HgIn2O4 (space group Fd-3m) was studied in HSE, where its HSE06 Fermi surface complexity factor for electrons equals 0.9, its HSE06 conduction-band effective mass in the light-mass direction equals 0.18 m0, its effective mass m* of electrons along the axis of largest mass from the HSE06 hybrid functional equals 0.18 m0, its assured n-type complexity factor calculated with the HSE06 hybrid functional equals 0.9, its assured HSE06 electron DOS effective mass equals 0.18 m0 and its minimum direct CB1–CB2 splitting near the CBM (HSE06, up to 5 eV) equals 3.16 eV.